DFT results

Ba3BeZr6Cl18 in R-3c by r²SCAN+rVV10 -> mean Bader charge on barium atoms 1.66 e, mean Bader charge on beryllium atoms -1.32 e, mean Bader charge on zirconium atoms 1.64 e, mean Bader charge on chlorine atoms -0.75 e
zirconium molybdate in C2/m, No. 12 by r²SCAN+rVV10 -> mean Bader charge on zirconium atoms 2.78 e, mean Bader charge on molybdenum atoms 2.78 e, mean Bader charge on oxygen atoms -1.04 e
InZr<sub>2</sub>ScN in P4/mmm, No. 123 by DFT (r2SCAN) -> mean Bader charge on scandium atoms 1.44 e, mean Bader charge on zirconium atoms 1.21 e, mean Bader charge on indium atoms -1.78 e, mean Bader charge on nitrogen atoms -2.08 e
Cu<sub>3</sub>Pt<sub>4</sub> in R3, No. 146 by DFT (r2SCAN) -> mean Bader charge on platinum atoms -0.28 e, mean Bader charge on copper atoms 0.37 e
Bi<sub>2</sub>In<sub>3</sub>La in C2/c, No. 15 by r²SCAN+rVV10 -> mean Bader charge on lanthanum atoms 1.35 e, mean Bader charge on indium atoms -0.07 e, mean Bader charge on bismuth atoms -0.57 e
Cr2Pt9Ge in P4/mmm by DFT (r2SCAN) -> mean Bader charge on chromium atoms 1.19 e, mean Bader charge on platinum atoms -0.35 e, mean Bader charge on germanium atoms 0.80 e
NpTlGeSe<sub>3</sub> in P2<sub>1</sub>/m, No. 11 by r²SCAN+rVV10 -> mean Bader charge on thallium atoms 0.59 e, mean Bader charge on neptunium atoms 1.75 e, mean Bader charge on germanium atoms 0.57 e, mean Bader charge on selenium atoms -0.97 e
Ta4Ir5Ga in Pmmm by DFT (r2SCAN) -> mean Bader charge on tantalum atoms 1.37 e, mean Bader charge on iridium atoms -1.21 e, mean Bader charge on gallium atoms 0.57 e
Tm-123 (Tm-123) by DFT (r2SCAN) -> mean Bader charge on barium atoms 1.55 e, mean Bader charge on thulium atoms 2.22 e, mean Bader charge on copper atoms 1.12 e, mean Bader charge on oxygen atoms -1.24 e
EuMn₂Sb₂ in P3̄m1, no. 164 by r²SCAN+rVV10 -> mean Bader charge on europium atoms 1.35 e, mean Bader charge on manganese atoms 0.72 e, mean Bader charge on antimony atoms -1.39 e
Ti<sub>3</sub>MnS<sub>6</sub> in R-3, No. 148 by DFT (r2SCAN) -> mean Bader charge on manganese atoms 1.27 e, mean Bader charge on titanium atoms 1.77 e, mean Bader charge on sulfur atoms -1.09 e
RhAgF<sub>6</sub> in P-1, No. 2 by DFT (r2SCAN) -> mean Bader charge on silver atoms 1.26 e, mean Bader charge on rhodium atoms 2.09 e, mean Bader charge on fluorine atoms -0.56 e
Pt<sub>3</sub>CaSi<sub>2</sub> in C2/m, No. 12 by DFT (r2SCAN) -> mean Bader charge on calcium atoms 1.43 e, mean Bader charge on platinum atoms -1.15 e, mean Bader charge on silicon atoms 1.01 e
Sn<sub>3</sub>PdY<sub>4</sub> in Pmm2, No. 25 by DFT (r2SCAN) -> mean Bader charge on yttrium atoms 1.59 e, mean Bader charge on palladium atoms -1.79 e, mean Bader charge on tin atoms -1.52 e
FeSbF<sub>4</sub> in C2/m, No. 12 by r²SCAN+U -> mean Bader charge on iron atoms 1.60 e, mean Bader charge on antimony atoms 1.51 e, mean Bader charge on fluorine atoms -0.78 e
Ir<sub>2</sub>Sr<sub>3</sub>C in C2/c, No. 15 by DFT (r2SCAN) -> mean Bader charge on strontium atoms 1.29 e, mean Bader charge on iridium atoms -1.45 e, mean Bader charge on carbon atoms -0.98 e
Zn<sub>9</sub>Ni<sub>4</sub> in I-43m, No. 217 by DFT (r2SCAN) -> mean Bader charge on nickel atoms -0.27 e, mean Bader charge on zinc atoms 0.12 e
SnScCuSeS<sub>2</sub> in Cmcm, No. 63 by DFT (r2SCAN) -> mean Bader charge on copper atoms 0.37 e, mean Bader charge on scandium atoms 1.82 e, mean Bader charge on tin atoms 1.11 e, mean Bader charge on selenium atoms -1.03 e, mean Bader charge on sulfur atoms -1.14 e
RuCoSi in Pnma, No. 62 by DFT (r2SCAN) -> mean Bader charge on cobalt atoms 0.02 e, mean Bader charge on ruthenium atoms -0.74 e, mean Bader charge on silicon atoms 0.72 e
AgNa<sub>2</sub>AsO<sub>4</sub> in Pmn2<sub>1</sub>, No. 31 by DFT (r2SCAN) -> mean Bader charge on sodium atoms 0.88 e, mean Bader charge on silver atoms 0.62 e, mean Bader charge on arsenic atoms 2.79 e, mean Bader charge on oxygen atoms -1.29 e
Ti<sub>3</sub>PdS<sub>6</sub> in R-3, No. 148 by DFT (r2SCAN) -> mean Bader charge on palladium atoms 0.41 e, mean Bader charge on titanium atoms 1.79 e, mean Bader charge on sulfur atoms -0.96 e
Al<sub>3</sub>PtCa<sub>3</sub>Si<sub>2</sub> in P-62m, No. 189 by DFT (r2SCAN) -> mean Bader charge on calcium atoms 1.33 e, mean Bader charge on platinum atoms -3.52 e, mean Bader charge on aluminum atoms 1.29 e, mean Bader charge on silicon atoms -2.17 e
IrNiBaO<sub>6</sub> in P312, No. 149 by r²SCAN+U -> mean Bader charge on barium atoms 1.71 e, mean Bader charge on nickel atoms 1.57 e, mean Bader charge on iridium atoms 2.26 e, mean Bader charge on oxygen atoms -0.92 e
Sr2MgAg in P4/mmm by DFT (r2SCAN) -> mean Bader charge on strontium atoms 1.20 e, mean Bader charge on magnesium atoms -0.94 e, mean Bader charge on silver atoms -1.46 e
Ag7InF12 in R-3 by DFT (r2SCAN) -> mean Bader charge on silver atoms 0.92 e, mean Bader charge on indium atoms 2.17 e, mean Bader charge on fluorine atoms -0.72 e
CrRhIr in I4mm by DFT (r2SCAN) -> mean Bader charge on chromium atoms 0.92 e, mean Bader charge on rhodium atoms -0.38 e, mean Bader charge on iridium atoms -0.54 e
Co<sub>4</sub>Hf<sub>5</sub> in C2/m, No. 12 by DFT (r2SCAN) -> mean Bader charge on hafnium atoms 1.26 e, mean Bader charge on cobalt atoms -1.57 e
CaNpO₆Rb₂ in Fm3̄m, no. 225 by DFT (r2SCAN) -> mean Bader charge on rubidium atoms 0.86 e, mean Bader charge on calcium atoms 1.62 e, mean Bader charge on neptunium atoms 2.91 e, mean Bader charge on oxygen atoms -1.04 e
NaSbTeS in R3m, No. 160 by r²SCAN+rVV10 -> mean Bader charge on sodium atoms 0.85 e, mean Bader charge on antimony atoms 0.97 e, mean Bader charge on tellurium atoms -0.71 e, mean Bader charge on sulfur atoms -1.11 e
La2Mg3Zn in R-3m by DFT (r2SCAN) -> mean Bader charge on lanthanum atoms 0.83 e, mean Bader charge on zinc atoms -1.92 e
C20H22N2NiO10S2 in P-1 by r²SCAN+rVV10 -> mean Bader charge on nitrogen atoms -1.33 e, mean Bader charge on hydrogen atoms 0.29 e, mean Bader charge on nickel atoms 1.32 e, mean Bader charge on carbon atoms 0.08 e, mean Bader charge on oxygen atoms -1.34 e, mean Bader charge on sulfur atoms 3.38 e
Ag<sub>3</sub>LiBr<sub>4</sub> in I-42m, No. 121 by r²SCAN+rVV10 -> mean Bader charge on lithium atoms 0.89 e, mean Bader charge on silver atoms 0.49 e, mean Bader charge on bromine atoms -0.59 e